Calculated properties

According to r²SCAN+rVV10, aluminum zirconium oxide glass (Zr/(Al+Zr) = 0.34) (remark: a learned potential made the glass) has a density of 4.10 g/cm³.